PBEsol+DMFT gives tetragonal Cu1 Ir1 Ni1 (space group I4mm, tetragonal) an electronic specific heat coefficient C$_{el}$/T of 11.559 mJ/(mol K²).
PBEsol+DMFT predicts that hexagonal Al3 Cu1 Ni1 Pt1 Zr3 (space group P$\bar{6}$, hexagonal) has an electronic specific heat coefficient C$_{el}$/T of 8.856 mJ/(mol K²).
PBEsol+DMFT gives orthorhombic Co3 Ga2 Ge1 (space group Cmmm, orthorhombic) (+1.2% shear strain between [100] and [001]) an electronic specific heat coefficient C$_{el}$/T of 33.138 mJ/(mol K²).
PBEsol+DMFT gives hexagonal B2 Co3 Sc1 (space group P6/mmm, hexagonal) an electronic specific heat coefficient C$_{el}$/T of 8.694 mJ/(mol K²).
PBEsol+DMFT predicts that a (110)-oriented tetragonal Co2 Ga3 Ni1 surface (space group P4/mmm, tetragonal) (3.9 Å film) has an electronic specific heat coefficient C$_{el}$/T of 65.94 mJ/(mol K²).
PBEsol+DMFT predicts that tetragonal Au4 Ti1 (space group I4/m, tetragonal) has an electronic specific heat coefficient C$_{el}$/T of 8.220 mJ/(mol K²).
PBEsol+DMFT gives tetragonal Nb2 Si1 (space group I4/mcm, tetragonal) an electronic specific heat coefficient C$_{el}$/T of 4.899 mJ/(mol K²).
PBEsol+DMFT predicts that monoclinic Nb1 Ta4 W1 (space group C2/m, monoclinic) has an electronic specific heat coefficient C$_{el}$/T of 16.380 mJ/(mol K²).
PBEsol+DMFT predicts that orthorhombic Al1 B4 Mn2 W1 (space group Pmmm, orthorhombic) has an electronic specific heat coefficient C$_{el}$/T of 58.600 mJ/(mol K²).
PBEsol+DMFT gives wilkmanite (Ni3Se4) (space group C2/m) an electronic specific heat coefficient C$_{el}$/T of 10.591 mJ/(mol K²).
PBEsol+DMFT gives tetragonal Au1 Ca1 Co1 Si2 (space group I$\bar{4}$m2, tetragonal) an electronic specific heat coefficient C$_{el}$/T of 19.460 mJ/(mol K²).
PBEsol+DMFT predicts that YRuPO (space group P4/nmm) (+1% biaxial strain in the (001) plane) has an electronic specific heat coefficient C$_{el}$/T of 3.924 mJ/(mol K²).